At the r2SCAN+D3(BJ)-ATM level, Mg1 O6 Sr5 (C2/m) shows a unit cell volume of 378.0 Å³, a number of formula units Z of 2 and a volume per atom of 15.75 Å³.
According to GGA-PBEsol, RhAl (P2/m) has a volume of the conventional unit cell (6 atoms) of 82.02 Å³.
According to r2SCAN+rVV10, AsTeI (P3m1) has a unit cell volume of 95.67 Å³ and a number of atoms in the cell of 3.
At the GGA-PBEsol level, Au1 In1 Sc1 (P63/mmc) shows a unit cell volume (6 atoms) of 118.1 Å³.
At the SevenNet-0 (machine-learned potential) level, Co1 W3 (Pm-3n) shows a unit cell volume (8 atoms) of 119.6 Å³ and a volume per atom of 14.94 Å³.
At the r²SCAN level, LaMgZn10 (Pmmm) shows a unit cell volume (12 atoms) of 203.5 Å³ and a volume per atom of 16.96 Å³.
According to HSE, Co1 Ge2 La1 Si1 (Fmm2) has a conventional cell volume (Z = 4) of 354.2 Å³ and a volume per atom of 17.71 Å³.
At the r²SCAN level, Ga3N2As (P3m1) shows a volume of the unit cell (Z = 2) of 176.0 Å³.